First-principles data

[r²SCAN] AgAu₂La₈ (C2/m): elastic constant (C46) = 0.9 GPa
[r²SCAN] Fe₃Sc₂Si₅ (P4/mnc): elastic constant (C11) = 350 GPa, elastic constant (C12) = 82.6 GPa, elastic constant (C13) = 76.1 GPa, elastic constant (C33) = 269 GPa, elastic constant (C44) = 105 GPa, elastic constant (C66) = 115 GPa